Crystal & Space group & Case & Theory & Workfunction [eV] \\
\hline
Mn3Al2B2 (151) & Cmmm & - & r²SCAN & 4.47 \\
KAuSn & Pnma & (010) surface & r²SCAN & 2.94 \\
ZrPd2Ag & P4/mmm & (110) surface, 9.7 Å film & r²SCAN & 4.30 \\
TiNb7 (100) & I4/mmm & 9.2 Å thick & PBEsol & 4.63 \\